Simulation summary

orthorhombic Zn5PdSr6 (space group #65) | r2SCAN meta-GGA | plasma frequency 3.97 eV | rms Fermi velocity 4.83 ×10⁵ m/s | resistivity times mean free path 16.8 ×10⁻¹⁶ Ω m² | lowest plasma frequency 3.65 eV | highest plasma frequency 4.25 eV | resistivity times mean free path along best axis 14.4 ×10⁻¹⁶ Ω m²
tetragonal ordered Ta0.8Nb0.2W (space group #123) | r2SCAN meta-GGA | plasma frequency 7.60 eV | rms Fermi velocity 6.90 ×10⁵ m/s | resistivity times mean free path 6.75 ×10⁻¹⁶ Ω m² | lowest plasma frequency 7.09 eV | highest plasma frequency 7.84 eV | resistivity times mean free path along best axis 6.33 ×10⁻¹⁶ Ω m²
tetragonal Zn7CuY2 (space group #115) | r2SCAN meta-GGA | plasma frequency 5.98 eV | rms Fermi velocity 6.74 ×10⁵ m/s | resistivity times mean free path 9.75 ×10⁻¹⁶ Ω m² | lowest plasma frequency 5.40 eV | highest plasma frequency 6.25 eV | resistivity times mean free path along best axis 8.60 ×10⁻¹⁶ Ω m²
monoclinic GaAu6Cu5 (space group #10) | r2SCAN meta-GGA | plasma frequency 7.36 eV | rms Fermi velocity 10.5 ×10⁵ m/s | resistivity times mean free path 9.82 ×10⁻¹⁶ Ω m² | lowest plasma frequency 7.28 eV | highest plasma frequency 7.41 eV | resistivity times mean free path along best axis 9.60 ×10⁻¹⁶ Ω m²
monoclinic Y5Te8 (space group #12) | r2SCAN+rVV10 | plasma frequency 1.77 eV | rms Fermi velocity 3.22 ×10⁵ m/s | resistivity times mean free path 53.7 ×10⁻¹⁶ Ω m² | lowest plasma frequency 1.36 eV | highest plasma frequency 1.97 eV | resistivity times mean free path along best axis 43.4 ×10⁻¹⁶ Ω m²
orthorhombic In2Zn2Ti3 (space group #65) | r2SCAN meta-GGA | plasma frequency 2.07 eV | rms Fermi velocity 2.43 ×10⁵ m/s | resistivity times mean free path 30.2 ×10⁻¹⁶ Ω m² | lowest plasma frequency 1.45 eV | highest plasma frequency 2.82 eV | resistivity times mean free path along best axis 17.1 ×10⁻¹⁶ Ω m²
hexagonal Hf4C2BiTe (space group #187) | r2SCAN meta-GGA | plasma frequency 4.46 eV | rms Fermi velocity 6.75 ×10⁵ m/s | resistivity times mean free path 17.0 ×10⁻¹⁶ Ω m² | lowest plasma frequency 2.88 eV | highest plasma frequency 5.06 eV | resistivity times mean free path along best axis 12.9 ×10⁻¹⁶ Ω m²
monoclinic Y6As5 (space group #12) | r2SCAN+rVV10 | plasma frequency 2.43 eV | rms Fermi velocity 4.89 ×10⁵ m/s | resistivity times mean free path 42.0 ×10⁻¹⁶ Ω m² | lowest plasma frequency 2.31 eV | highest plasma frequency 2.57 eV | resistivity times mean free path along best axis 37.3 ×10⁻¹⁶ Ω m²